DFT results

Crystal; Symmetry; Functional; Remark; Result
PbSe(100) covered by VB2(10-12); -; r²SCAN+rVV10; this method failed a lab check: work of separation; W_sep 2.15 J/m2
As2 Ca1 Mn1; Fmm2, No. 42; r²SCAN + spin-orbit coupling; -; "magnetocrystalline anisotropy constant 0.34 MJ/m³; magnetic anisotropy energy (MAE) 0.18 meV per magnetic atom"